DFT results

Q: What does PBEsol give for Sr2PdAu3Ge4 [C222]?
A: The unit cell volume (20 atoms) is 411.1 Å³ and the volume per atom is 20.56 Å³.

Q: What does PET-OMat-S+D3(BJ) (machine-learned potential) give for AlIn3P2As2 [Pm]?
A: The unit cell volume is 203.9 Å³ and the number of formula units Z is 1.

Q: What does PBEsol give for VSn3O8 [P2]?
A: The unit cell volume is 136.8 Å³ and the number of atoms in the cell is 12.

Q: What does PBE give for fluorite europous fluoride?
A: The unit cell volume is 203.2 Å³, the number of formula units Z is 4 and the volume per atom is 16.93 Å³.

Task: estimate the PET-OMat-S (machine-learned potential) result for FeIr3 [P4/mmm].
Answer: unit cell volume 55.65 Å³ and number of formula units Z 1

Q: What does LDA give for YNi2Si2 [I4/mmm]?
A: The unit cell volume (10 atoms) is 140.8 Å³.

Q: What does r²SCAN+U give for rutile-type manganous fluoride?
A: The unit cell volume (6 atoms) is 79.26 Å³.

Q: What does r²SCAN+rVV10 give for Co2ZrSe3 [R-3m]?
A: The unit cell volume (hexagonal axes) is 359.1 Å³, the number of atoms in the cell is 18 and the volume per atom is 19.95 Å³.

Q: What does AM05 give for orthorhombic dicalcium germanide?
A: The unit cell volume is 325.3 Å³ and the number of atoms in the cell is 12.

Q: What does r2SCAN give for YBeAl [P-6m2]?
A: The unit cell volume (Z = 2) is 114.1 Å³.

Q: What does PBEsol give for BaNbO2N [Pmc21]?
A: The unit cell volume (Z = 2) is 140.0 Å³.

Task: estimate the CHGNet 0.3.0 (machine-learned potential) result for zirconium(IV) oxide [P42/nmc].
Answer: unit cell volume 70.36 Å³ and number of atoms in the cell 6